Computed values

1. zircon-type tantalum orthoborate, temperature: 300: hybrid DFT (HSE06) largest principal value of the lattice thermal conductivity tensor at 300 K (HSE06, phonon BTE) 55.76 W/mK, average isotopically pure lattice thermal conductivity at 300 K (BTE, HSE06) 48.61 W/mK, HSE06-BTE ratio of four-phonon to total scattering for heat-conducting modes at T = 300 K 2.4 %, Λ50 at 300 K (phonon BTE, HSE06) 196.0 nm, lattice contribution to the a-axis thermal conductivity at 300 K (HSE06 + BTE) 44.77 W/mK, lattice thermal conductivity κb at 300 K from HSE06 BTE calculations 44.77 W/mK
2. orthorhombic MnCsSbS3 (Cmcm): r2SCAN+rVV10 Mn spin moment magnitude (with SOC) 4.06 μB